| formula | space group | functional | result |
|---|---|---|---|
| FeNi2Ge3 | Pnma | DFT-r2SCAN | cell volume (24 atoms) 323.0 Å³; volume per atom 13.46 Å³ |
| MgSc4C2S | P-6m2 | PET-OMat-S (machine-learned potential) | cell volume 141.1 Å³; number of atoms in the cell 8 |
| tetragonal Co6 Mo1 Ta1 | P4/mmm | SevenNet-0 (machine-learned potential) | cell volume (Z = 1) 95.02 Å³ |
| orthorhombic Al1 B2 N2 Sb1 | Imm2 | DFT-PBEsol | cell volume 184.5 Å³; number of formula units Z 2 |
| trigonal Cu1 Te2 Y1 | P3m1 | DFT-r2SCAN | cell volume (4 atoms) 112.8 Å³; volume per atom 28.21 Å³ |
| monoclinic Cu1 Ge2 Zr2 | C2/m | DFT-r2SCAN | cell volume (Z = 4) 344.4 Å³ |
| ScAgSe2 | P3m1 | SevenNet-l3i5+D3(BJ) (machine-learned potential) | cell volume (Z = 1) 92.98 Å³; volume per atom 23.25 Å³ |
| Ti2Pd2GeSi | R3m | r2SCAN+rVV10 | cell volume (hexagonal axes) 604.9 Å³; number of formula units Z 6; volume per atom 16.80 Å³ |